Na5PuS5 (C2/m) was studied in r2SCAN shifted to the HSE06 gap, where its calculated E_onset − Eg equals 0.14 eV, its direct absorption edge (α = 10 μm⁻¹) equals 1.65 eV, its coefficient of direct absorption for 589 nm light equals 7.0 per μm and its theoretical maximum power conversion efficiency of a 0.5 μm thick solar cell from direct absorption equals 29.4 %.
Within r2SCAN and r2SCAN+rVV10, GaGeTe (R-3m) is found to have a largest ωLO among the polar modes of 276 cm-1.